DFT results

ErSeI (Pmmn, orthorhombic) / rVV10 (remark: not the ground state) / unit-cell parameter a 4.223 angstrom / b-axis lattice constant 5.671 angstrom / lattice parameter c 8.671 angstrom / mass per unit volume 5.968 g cm⁻³ / average nearest-neighbour interatomic distance 2.917 angstrom / minimum first-shell distance around I 3.052 angstrom
double perovskite La₂MgPtO₆, Pt antisite on the Mg site, at the defect's most favorable μ limit / r²SCAN with HSE06 band edges / formation energy E_f of the defect with charge +2 for a Fermi level at the top of the valence band -1.59 eV / formation energy E_f of the defect with charge 0 for a Fermi level at the top of the valence band 2.42 eV / formation energy E_f of the defect with charge -1 for a Fermi level at the top of the valence band 5.28 eV / formation energy E_f of the defect with charge -2 for a Fermi level at the top of the valence band 7.93 eV
HfTiCoRh (F4̄3m, cubic) / r2SCAN / magnetization M 0.43 Bohr magnetons per atom
Ru₂P₂S (P2₁, monoclinic) / r²SCAN+rVV10 / mass per unit volume 6.81 g cm⁻³ / E_compound − E_competing phases 65 meV/atom / E_coh 5.38 eV per atom / electronic DOS g(E_F) 0.13 per eV per atom
YAgSn₂Se₄ (P2/m, monoclinic), electrons in the conduction band / HSE06+SOC / Seebeck coefficient (1e+18 cm⁻³ doping, 900 K) -448 μV/K / Seebeck coefficient (1e+19 cm⁻³ doping, 900 K) -475 μV/K / Seebeck coefficient (1e+20 cm⁻³ doping, 900 K) -292 μV/K / Seebeck coefficient (1e+21 cm⁻³ doping, 900 K) -136 μV/K
Sc₄Pd₃Pt₂ (C2/m, monoclinic) / r2SCAN / ρ × λ (worst axis) 19.3 ×10⁻¹⁶ Ω m²
Bi₆WO₁₂ (R3̄, rhombohedral), shear strain of +4.5% between the [11̄00] and [112̄0] directions / r2SCAN / lowest zone-center optical phonon frequency (negative if imaginary) 61.47 1/cm / ε_∞ (isotropic average) 6.027 / static refractive index n(0) averaged over directions 2.455
TaSn₂S₃Se₃ (P3m1, trigonal), neutral S antisite on the Se site (site 1 of 3), 36 atoms/cell / HSE06+D3(BJ) / density of states within about 0.4 eV of the Fermi energy 0.192 states/eV per atom
PbSnSeTe (R3m, rhombohedral) / LDA (remark: doubtful: the gap is so narrow that the bands may be crossed or inverted) / calculated min. direct gap 0.144 eV
Pbcm TlF(001) on P63/mmc MgMoN2(10-10) / r²SCAN+rVV10 with HSE06 band edges / E_v(film) - E_v(substrate) -3.19 eV / E_c(film) - E_c(substrate) -0.97 eV
ScSH (P6̄m2, hexagonal), (112̄0) slab, 5.2-Å-thick slab / LDA (remark: doubtful: it includes the strain energy of another functional's geometry) / surface energy 1.62 J m⁻²
Heusler Co2FeSn (Fm-3m), double counting: fixed, kelvin: 600 / r²SCAN+DMFT at 600 K with a fixed double counting, paramagnetic / band gap of the paramagnetic state from DMFT 0.0 eV / largest screened local moment along one axis from paramagnetic DMFT 2.64 μB / largest single-axis instantaneous local moment from dynamical mean-field theory 2.82 μB
ZnCr₂ZrSe₆ (Pmma, orthorhombic) / r²SCAN+rVV10 / mean atomic volume 22.2 Å^3/atom
Na4H2O2BrCl (Pm), -1% uniaxial strain along [010] / HSE06+BSE / exciton binding energy (lowest direct state) 0.800 eV / photon energy of the first optically allowed exciton resonance 4.028 eV / refractive index n at 589 nm with electron-hole interaction 1.767
Ga₃AsSe₃ (Cm, monoclinic), T = 600 K / r²SCAN+rVV10 / lattice contribution to the thermal conductivity 3.6 W m⁻¹ K⁻¹ / phonon thermal conductivity of the isotopically pure crystal 3.6 W m⁻¹ K⁻¹ / κ_ph with boundary scattering for 100 nm grains 2.6 W m⁻¹ K⁻¹ / thermal diffusivity α (lattice only) 2.1 mm²/s / constant-volume heat capacity 1.69 MJ/(m³ K) / anharmonic linewidth/frequency (heat-capacity-weighted, %) 2.0
C₉H₁₃N₅S₂ (P1̄, triclinic) / r²SCAN+rVV10 / G-modulus 6.5 GPa / Young's modulus (Y) 17.1 GPa / Poisson coefficient 0.31 / mass per unit volume 1.55 g cm⁻³ / B 12.7 GPa / universal elastic anisotropy (A_U) 5.9